First-principles data

r2SCAN meta-GGA run on La3AgSn (C2/m, no. 12) finished: magnetisation μ_0M = 0.058 T, spin polarization at E_F = 20 %